Computed values

Sn2O(C4O4)·H2O [C2/m] by r2SCAN+rVV10 → effective mass of electrons 3.90 m₀
MoP2O7 [Pa-3] by r2SCAN+U → effective mass of electrons 3.50 m₀
Fr2H5Rb3 [C2/m] by r2SCAN+rVV10 → effective mass of electrons 0.49 m₀
K2NiF4-type strontium orthotitanate, ε_biax = +1.5% in the (001) plane, all other strains zero by DFT-LDA (remark: doubtful) → effective mass of electrons 0.61 m₀